Simulation summary

Sr(ClO2)2 (Ccce); r²SCAN+rVV10; calculated min. direct gap 2.71 eV
NpAlCdO6 (P-31c, no. 163); hybrid DFT (HSE06); calculated min. direct gap 2.71 eV; calculated band gap with SOC 2.42 eV; calculated smallest direct gap including spin–orbit coupling (SOC) 2.49 eV
TlHgScBr6 (P312); hybrid DFT (HSE06); calculated min. direct gap 2.84 eV; calculated band gap with SOC 2.60 eV; calculated smallest direct gap including spin–orbit coupling (SOC) 2.79 eV
MnCdS2 (P3m1, no. 156); hybrid DFT (HSE06); calculated min. direct gap 2.85 eV
changchengite (IrBiS); GW (G0W0 from r²SCAN); calculated min. direct gap 1.57 eV; Z(VBM) 0.77; QP weight at the CBM 0.77; calculated band gap with SOC 1.08 eV; calculated smallest direct gap including spin–orbit coupling (SOC) 1.38 eV
Li2Ni3RhO8 (C2/m); r²SCAN+U; calculated min. direct gap 0.28 eV
AgSeCl5 (C2/c, no. 15); hybrid DFT (HSE06); calculated min. direct gap 2.69 eV; calculated band gap with SOC 2.53 eV
RbKO2H2 (I4/m, no. 87); hybrid DFT (HSE06); calculated min. direct gap 5.77 eV; calculated band gap with SOC 5.76 eV
In5Gd3S12 (P3m1, no. 156); hybrid DFT (HSE06); calculated min. direct gap 1.74 eV
Pb2HfTiO6 (R3m); hybrid DFT (HSE06); calculated min. direct gap 3.94 eV; calculated band gap with SOC 3.68 eV; mass per unit volume 9.19 g cm⁻³
Eu2CaB10O19 (C2, no. 5); DFT (r2SCAN); calculated min. direct gap 0.31 eV
GeV2O4F2 (Pnma, no. 62); hybrid DFT (HSE06); calculated min. direct gap 3.14 eV
La5Si3O13 (P63/m); hybrid DFT (HSE06); calculated min. direct gap 0.84 eV
HgCdTeS (R3m); HSE06+D3; calculated min. direct gap 0.37 eV; mass per unit volume 6.80 g cm⁻³; energy relative to competing phases 82 meV atom⁻¹
UPb2O5 (Pbca, no. 61); HSE06+D3; calculated min. direct gap 3.14 eV; mass per unit volume 9.17 g cm⁻³
AlMn2O2F3 (P2_1, no. 4); r²SCAN+U; calculated min. direct gap 3.16 eV